| Formula | Space group | measured | Functional | Result |
|---|---|---|---|---|
| SrZnAs2O7 | P2_1/c | - | DFT-r2SCAN | phonon entropy Sph(50 K) 19 J/(mol K); phonon entropy Sph(100 K) 66 J/(mol K); phonon entropy Sph(200 K) 157 J/(mol K); phonon entropy Sph(298 K) 231 J/(mol K); phonon entropy Sph(600 K) 390 J/(mol K); phonon entropy Sph(1000 K) 522 J/(mol K) |
| Y4PSe3 | I4/mmm | - | DFT-r2SCAN | energy above the ground-state hull 17 meV atom⁻¹; cohesive energy Ec 5.46 eV atom⁻¹; Fermi-level density of states 0.37 per eV per atom; Sommerfeld parameter γ from the bare DOS at EF 6.96 mJ/(mol K²); density ρ 5.47 g/cc |
| Ta2CrAl3 | R-3m | - | DFT-r2SCAN | energy above the ground-state hull 28 meV atom⁻¹; cohesive energy Ec 5.30 eV atom⁻¹; Fermi-level density of states 0.50 per eV per atom; Sommerfeld parameter γ from the bare DOS at EF 7.02 mJ/(mol K²); density ρ 8.87 g/cc; formation energy per atom including spin-orbit coupling -0.271 eV atom⁻¹ |
| ordered Ti2Se2.5S0.5 | C2/m | - | DFT-r2SCAN | energy above the ground-state hull 95 meV atom⁻¹; cohesive energy Ec 4.75 eV atom⁻¹; Fermi-level density of states 0.40 per eV per atom; Sommerfeld parameter γ from the bare DOS at EF 4.75 mJ/(mol K²); density ρ 5.21 g/cc |
| ordered Hf0.25Zr0.75C | Pm-3m | - | DFT-r2SCAN | energy above the ground-state hull 4 meV atom⁻¹; cohesive energy Ec 7.76 eV atom⁻¹; Fermi-level density of states 0.12 per eV per atom; Sommerfeld parameter γ from the bare DOS at EF 0.58 mJ/(mol K²); density ρ 8.03 g/cc; formation energy per atom including spin-orbit coupling -1.020 eV atom⁻¹ |
| A15 V3Ge | Pm-3n | Sommerfeld coefficient = 30 mJ/(mol K²) | PBEsol+DMFT | electronic specific-heat coefficient γ 23.964 mJ/(mol K²) |
| V2GaSi | P63/mmc | - | PBEsol+DMFT | electronic specific-heat coefficient γ 12.704 mJ/(mol K²) |
| Ag2Au4Zn3 | C2/m | - | DFT-r2SCAN | energy above the ground-state hull 29 meV atom⁻¹; cohesive energy Ec 2.80 eV atom⁻¹; Fermi-level density of states 0.22 per eV per atom; Sommerfeld parameter γ from the bare DOS at EF 4.77 mJ/(mol K²); density ρ 13.62 g/cc; formation energy per atom including spin-orbit coupling -0.157 eV atom⁻¹ |
| Cr2PSe6 | P-31m | - | r²SCAN+rVV10 | energy above the ground-state hull 52 meV atom⁻¹; cohesive energy Ec 3.49 eV atom⁻¹; Fermi-level density of states 0.42 per eV per atom; Sommerfeld parameter γ from the bare DOS at EF 9.00 mJ/(mol K²); density ρ 5.38 g/cc |
| Sr2NiZn2 | C2/m | - | DFT-r2SCAN | energy above the ground-state hull 55 meV atom⁻¹; cohesive energy Ec 2.38 eV atom⁻¹; Fermi-level density of states 0.68 per eV per atom; Sommerfeld parameter γ from the bare DOS at EF 8.05 mJ/(mol K²); density ρ 4.70 g/cc |
| RhNi7 | Fm-3m | - | PBEsol+DMFT | electronic specific-heat coefficient γ 124.32 mJ/(mol K²) |
| Ca3Rh2As3 | Cmcm | - | DFT-r2SCAN | energy above the ground-state hull 75 meV atom⁻¹; cohesive energy Ec 4.25 eV atom⁻¹; Fermi-level density of states 0.47 per eV per atom; Sommerfeld parameter γ from the bare DOS at EF 8.96 mJ/(mol K²); density ρ 5.60 g/cc |